{"formula": "Pt4Ag2SeS5", "sg": "Cm", "xc": "HSE06 hybrid DFT", "volume of the unit cell [Å³]": 465.2, "number of atoms in the cell": 24}
{"formula": "Pd8Bi2Se", "sg": "Immm", "xc": "r2SCAN meta-GGA", "volume of the unit cell [Å³]": 386.1, "number of atoms in the cell": 22}
{"formula": "CrAu2", "sg": "I4/mmm", "xc": "GGA-PBEsol", "volume of the unit cell [Å³]": 97.17, "number of formula units Z": 2, "volume per atom [Å³]": 16.20}
{"formula": "hexagonal diamond Si", "sg": "P63/mmc", "xc": "GGA-PBEsol", "volume of the unit cell [Å³]": 80.21, "number of atoms in the cell": 4, "volume per atom [Å³]": 20.05}
{"formula": "Li2TiN2", "sg": "P-3m1", "xc": "vdW-DF2", "volume of the unit cell [Å³]": 46.04, "number of formula units Z": 1}
{"formula": "Au2HgSiSeTe3", "sg": "P1", "xc": "PET-OMAD-S (machine-learned potential)", "volume of the unit cell (16 atoms) [Å³]": 463.7}
{"formula": "Zn3Pb", "sg": "Pm-3m", "xc": "GGA-PBE", "volume of the unit cell (Z = 1) [Å³]": 81.96, "volume per atom [Å³]": 20.49}
{"formula": "BaLaBi", "sg": "I4/mmm", "xc": "r2SCAN+rVV10", "volume of the unit cell [Å³]": 473.0, "number of atoms in the cell": 12}